At the DFT (r2SCAN) level, Ga₂IrNi₆Zn₃ (space group P1, no. 1) shows a unit cell volume (Z = 1) of 142.4 Å³.

According to SevenNet-l3i5 (machine-learned potential), ordered Hf₁.₅Zr₀.₅Ni₂GaSb (space group C2, no. 5) has a unit cell volume of 441.9 Å³ and a number of atoms in the cell of 24.